Computed values

## CrMnNi$_{4}$ (Amm2)
MEAM (force field) results
remark: doubtful: the cell and its end members may not have kept one structure
energy of mixing from CrNi5 and CrMn5 in the Amm2 structure: -48.36 meV/atom